Simulation summary

compound & symmetry & functional & r2SCAN gap with the coupling [eV] & lab value \\
\hline
lead dioxide & C2/m & r²SCAN with spin–orbit coupling & 0.09 & PbO2 (β, P42/mnm): optical gap 1.7 eV \\
zinc sulfate & F-43m & r²SCAN with spin–orbit coupling & 5.26 & - \\
C14H14ClNO4 & P-1 & r²SCAN with spin–orbit coupling & 1.99 & - \\
KLi3Th2Se6 & C2/m & r²SCAN with spin–orbit coupling & 2.08 & - \\